Simulation summary

[r2SCAN meta-GGA] HfNb15 (No. 221): elastic stiffness C11 = 238 GPa, elastic stiffness C12 = 133 GPa, elastic stiffness C44 = 12.4 GPa
[r2SCAN meta-GGA] Zr7N8 (No. 2): elastic stiffness C11 = 429 GPa, elastic stiffness C12 = 131 GPa, elastic stiffness C13 = 135 GPa, elastic stiffness C22 = 449 GPa, elastic stiffness C23 = 128 GPa, elastic stiffness C33 = 441 GPa
[r2SCAN meta-GGA] YAuGa2 (Cmcm): elastic stiffness C44 = 31.6 GPa, elastic stiffness C55 = 68.9 GPa, elastic stiffness C66 = 35.1 GPa
[r2SCAN meta-GGA] Hf4NiCuP2 (No. 6): elastic stiffness C46 = 12.6 GPa
[r2SCAN meta-GGA] ScNbPt6 (No. 123): elastic stiffness C11 = 362 GPa, elastic stiffness C12 = 186 GPa, elastic stiffness C13 = 183 GPa, elastic stiffness C33 = 356 GPa, elastic stiffness C44 = 134 GPa, elastic stiffness C66 = 139 GPa
[r2SCAN meta-GGA] CuZn4 (I4/m): elastic stiffness C11 = 140 GPa, elastic stiffness C12 = 90.7 GPa, elastic stiffness C13 = 93.3 GPa, elastic stiffness C33 = 137 GPa, elastic stiffness C44 = 36.3 GPa, elastic stiffness C66 = 31.9 GPa
[r2SCAN meta-GGA] Sc2TiZn3 (No. 123): elastic stiffness C11 = 124 GPa, elastic stiffness C12 = 76.7 GPa, elastic stiffness C13 = 71.5 GPa, elastic stiffness C33 = 133 GPa, elastic stiffness C44 = 82.2 GPa, elastic stiffness C66 = 88.2 GPa
[r2SCAN+rVV10] TlF (No. 57): elastic stiffness C11 = 32.8 GPa, elastic stiffness C12 = 13.4 GPa, elastic stiffness C13 = 13.3 GPa, elastic stiffness C22 = 27.3 GPa, elastic stiffness C23 = 25.6 GPa, elastic stiffness C33 = 48.7 GPa
[r2SCAN+U+rVV10] Mo(SO4)2 (No. 2): elastic stiffness C11 = 152 GPa, elastic stiffness C12 = 10.6 GPa, elastic stiffness C13 = 23.3 GPa, elastic stiffness C22 = 28.7 GPa, elastic stiffness C23 = 8.8 GPa, elastic stiffness C33 = 25.5 GPa
[r2SCAN meta-GGA] Ca3HfZr2N6 (No. 12): elastic stiffness C11 = 341 GPa, elastic stiffness C12 = 77.1 GPa, elastic stiffness C13 = 103 GPa, elastic stiffness C22 = 386 GPa, elastic stiffness C23 = 84.4 GPa, elastic stiffness C33 = 341 GPa
[r2SCAN meta-GGA] KYb(BH4)4 (No. 15): elastic stiffness C11 = 16.0 GPa, elastic stiffness C12 = 2.5 GPa, elastic stiffness C13 = 5.2 GPa, elastic stiffness C22 = 11.0 GPa, elastic stiffness C23 = 1.8 GPa, elastic stiffness C33 = 10.3 GPa
[r2SCAN meta-GGA] NbFeNiAl (No. 216): elastic stiffness C11 = 284 GPa, elastic stiffness C12 = 144 GPa, elastic stiffness C44 = 119 GPa
[r2SCAN meta-GGA] Ru2RhPt6 (C2/m): elastic stiffness C46 = 16.4 GPa
[r2SCAN+rVV10] CaLaAuTe3 (No. 11): elastic stiffness C44 = 14.5 GPa, elastic stiffness C55 = 14.0 GPa, elastic stiffness C66 = 25.3 GPa, elastic stiffness C15 = -2.3 GPa, elastic stiffness C25 = -0.1 GPa, elastic stiffness C35 = -0.4 GPa
[r2SCAN meta-GGA] CuInTeO6 (No. 102): elastic stiffness C11 = 227 GPa, elastic stiffness C12 = 160 GPa, elastic stiffness C13 = 123 GPa, elastic stiffness C33 = 378 GPa, elastic stiffness C44 = 83.0 GPa, elastic stiffness C66 = 155 GPa
[r2SCAN meta-GGA] TaRu3Si2 (No. 123): elastic stiffness C11 = 462 GPa, elastic stiffness C12 = 165 GPa, elastic stiffness C13 = 207 GPa, elastic stiffness C33 = 415 GPa, elastic stiffness C44 = 87.9 GPa, elastic stiffness C66 = 84.8 GPa
[r2SCAN+rVV10] Ba2AlS4 (No. 2): elastic stiffness C24 = -0.2 GPa, elastic stiffness C25 = 0.1 GPa, elastic stiffness C26 = -0.8 GPa, elastic stiffness C34 = -10.1 GPa, elastic stiffness C35 = 1.4 GPa, elastic stiffness C36 = -0.2 GPa
[r2SCAN meta-GGA] CaCo4Ge6 (I-42m): elastic stiffness C11 = 261 GPa, elastic stiffness C12 = 54.0 GPa, elastic stiffness C13 = 77.1 GPa, elastic stiffness C33 = 282 GPa, elastic stiffness C44 = 90.6 GPa, elastic stiffness C66 = 21.7 GPa
[r2SCAN meta-GGA] La4IrPt (No. 12): elastic stiffness C46 = -3.1 GPa
[r2SCAN meta-GGA] RhCu4Zn (C2/m): elastic stiffness C46 = 1.0 GPa
[r2SCAN meta-GGA] Ca13Ir2 (No. 2): elastic stiffness C44 = 13.6 GPa, elastic stiffness C55 = 11.4 GPa, elastic stiffness C66 = 11.0 GPa, elastic stiffness C14 = 1.0 GPa, elastic stiffness C15 = -2.9 GPa, elastic stiffness C16 = 2.6 GPa
[r2SCAN meta-GGA] SrCa2CuF8 (No. 2): elastic stiffness C11 = 92.9 GPa, elastic stiffness C12 = 34.4 GPa, elastic stiffness C13 = 47.9 GPa, elastic stiffness C22 = 116 GPa, elastic stiffness C23 = 39.1 GPa, elastic stiffness C33 = 99.0 GPa
[r2SCAN+rVV10] C8H6Cl2CuN2 (C2/m): elastic stiffness C11 = 18.7 GPa, elastic stiffness C12 = 11.7 GPa, elastic stiffness C13 = 14.6 GPa, elastic stiffness C22 = 117 GPa, elastic stiffness C23 = 17.3 GPa, elastic stiffness C33 = 28.0 GPa
[r2SCAN meta-GGA] BeB2C2 (No. 59): elastic stiffness C11 = 772 GPa, elastic stiffness C12 = -0.1 GPa, elastic stiffness C13 = 131 GPa, elastic stiffness C22 = 279 GPa, elastic stiffness C23 = 0.0 GPa, elastic stiffness C33 = 775 GPa
[r2SCAN meta-GGA] BiSc3S6 (No. 11): elastic stiffness C11 = 120 GPa, elastic stiffness C12 = 31.7 GPa, elastic stiffness C13 = 54.4 GPa, elastic stiffness C22 = 130 GPa, elastic stiffness C23 = 56.0 GPa, elastic stiffness C33 = 141 GPa
[r2SCAN meta-GGA] Nb2Ru5GaB2 (No. 127): elastic stiffness C11 = 462 GPa, elastic stiffness C12 = 194 GPa, elastic stiffness C13 = 181 GPa, elastic stiffness C33 = 466 GPa, elastic stiffness C44 = 147 GPa, elastic stiffness C66 = 161 GPa
[r2SCAN+rVV10] C7H6N6O6 (No. 2): elastic stiffness C24 = -0.8 GPa, elastic stiffness C25 = -0.1 GPa, elastic stiffness C26 = -1.5 GPa, elastic stiffness C34 = -3.5 GPa, elastic stiffness C35 = 7.2 GPa, elastic stiffness C36 = 0.1 GPa
[r2SCAN+U] Nd2NiMnO6 (No. 14): elastic stiffness C46 = -0.4 GPa
[r2SCAN+U] TiWO4 (No. 10): elastic stiffness C44 = 96.2 GPa, elastic stiffness C55 = 249 GPa, elastic stiffness C66 = 103 GPa, elastic stiffness C15 = 4.2 GPa, elastic stiffness C25 = -14.4 GPa, elastic stiffness C35 = 6.2 GPa
[r2SCAN meta-GGA] Ta4InSiC2 (P-6m2): elastic stiffness C11 = 303 GPa, elastic stiffness C12 = 116 GPa, elastic stiffness C13 = 181 GPa, elastic stiffness C33 = 310 GPa, elastic stiffness C44 = 155 GPa
[r2SCAN meta-GGA] MgSiF6 (No. 148): elastic stiffness C11 = 79.8 GPa, elastic stiffness C12 = -25.3 GPa, elastic stiffness C13 = 27.4 GPa, elastic stiffness C33 = 121 GPa, elastic stiffness C44 = 62.6 GPa, elastic stiffness C14 = -26.1 GPa
[r2SCAN meta-GGA] Sc3NiPt2Sn3 (P-62m): elastic stiffness C11 = 223 GPa, elastic stiffness C12 = 88.3 GPa, elastic stiffness C13 = 92.5 GPa, elastic stiffness C33 = 160 GPa, elastic stiffness C44 = 74.9 GPa